Calculated properties

Sc4TiTaMo4C10 in R-3m; DFT (r2SCAN); total magnetic moment: 0.00 μB/formula unit
hexagonal Ti₃Hf in P6₃/mmc; DFT (r2SCAN); total magnetic moment: 0.00 μB/formula unit
Pt2Ni5 in C2/m; DFT (PBEsol); total magnetic moment: 4.09 μB/formula unit
hexagonal MgSi₁₂C₁₂ in P6̄m2; DFT (r2SCAN); total magnetic moment: 0.00 μB/formula unit
monoclinic PuCu₃Cs₂Cl₁₂ in C2/m; r2SCAN+U+rVV10; total magnetic moment: 5.00 μB/formula unit
monoclinic RbKI₂O₆ in Pm; DFT (r2SCAN); total magnetic moment: 0.00 μB/formula unit
TmAgSn in P-62m; DFT (r2SCAN) (remark: 4f moments left out); total magnetic moment: 0.00 μB/formula unit
tetragonal Cu₂CaO₄ in I4₁/a; r2SCAN+U; total magnetic moment: 0.00 μB/formula unit
rhombohedral ScRbTe₂ in R3̄m; r2SCAN+rVV10; total magnetic moment: 0.00 μB/formula unit
rhombohedral NbMn₃Na₂O₈ in R3̄m; RPBE+U (remark: not the ground state); total magnetic moment: 12.00 μB/formula unit
ZrMoC2 in P63/mmc; DFT (r2SCAN); total magnetic moment: 0.00 μB/formula unit
rhombohedral Cr₁₀Al₄O₂₁ in R3; hybrid DFT (HSE06) (remark: the magnetic order is undecided); total magnetic moment: 0.00 μB/formula unit
orthorhombic HfCs₂O₃ in Cmcm; r2SCAN+rVV10; total magnetic moment: 0.00 μB/formula unit
monoclinic SrSiS₃ in P2₁/c; r2SCAN+rVV10; total magnetic moment: 0.00 μB/formula unit
tetragonal NbFePb₂O₆ in P4/mmm; DFT (r2SCAN) (remark: another spin order may be lower); total magnetic moment: 4.79 μB/formula unit
monoclinic Co₂MnSe₆ in C2/m; rVV10 (remark: other calculations of this phase find no net moment); total magnetic moment: 2.76 μB/formula unit